First-principles data

* Ba2AuSn3 in Fmmm, orthorhombic: r²SCAN permittivity at 633 nm (ε1) 0.98, permittivity at 633 nm (ε2) 17
* Zn2OS in I-42d, tetragonal: r²SCAN energy above hull 65 meV/atom, cohesive energy 3.43 eV/atom, density 4.88 g/cm³
* TlAg3In2S6 in C222, orthorhombic: r2SCAN+rVV10 density 5.36 g/cm³, energy above competing phases 24 meV/atom
* pyrochlore Dy2Tc2O7: r²SCAN volume 12.1 Å³ per atom